First-principles data

[SevenNet-l3i5 (machine-learned potential)] Ta2VCN2 [Ama2, orthorhombic]: volume of the conventional unit cell (Z = 4) = 264.6 Å³, volume per atom = 11.03 Å³
[PET-MAD-S 1.6+D3(BJ) (machine-learned potential)] RbLuO2 [R-3m, rhombohedral]: volume of the conventional unit cell (hexagonal axes, Z = 3) = 192.3 Å³
[HISS] C15 TaV2 [Fd-3m]: volume of the conventional unit cell = 350.9 Å³, number of formula units Z = 8
[HSE06 hybrid DFT] BiNbO4 [I4_1/a, tetragonal]: volume of the conventional unit cell (24 atoms) = 320.3 Å³, volume per atom = 13.34 Å³
[DFT (PBE)] ordered Zn0.75Cd0.25Se0.5S0.25Te0.25 [Pmm2, orthorhombic]: volume of the conventional unit cell = 204.6 Å³, number of atoms in the cell = 8, volume per atom = 25.57 Å³
[r2SCAN meta-GGA] gray tin (Sn): volume of the conventional unit cell (8 atoms) = 283.0 Å³
[DFT-LDA] Hf4Se2TeS5 [Cm, monoclinic]: volume of the conventional unit cell = 545.4 Å³, number of formula units Z = 2
[EAM (force field)] Ni3PtPd3Al [C2/c]: volume of the conventional unit cell = 433.8 Å³, number of atoms in the cell = 32
[SevenNet-0 (machine-learned potential)] ScZrC2 [R-3m, rhombohedral]: volume of the conventional unit cell (hexagonal axes) = 158.4 Å³, number of formula units Z = 3
[r2SCAN meta-GGA] ScCoIrGa [F-43m]: volume of the conventional unit cell (16 atoms) = 229.9 Å³
[r²SCAN+rVV10] Cs4(NH2)2S [P4/mbm, tetragonal]: volume of the conventional unit cell = 602.8 Å³, number of atoms in the cell = 22
[DFT-LDA] ScBAl2N4 [P3m1]: volume of the conventional unit cell = 160.9 Å³, number of formula units Z = 2, volume per atom = 10.05 Å³